Calculations on Zr$_6$Ge$_2$N in P$\bar{3}$1m with DFT (LDA) yield a volume of the unit cell (Z = 1) of 174.3 Å³.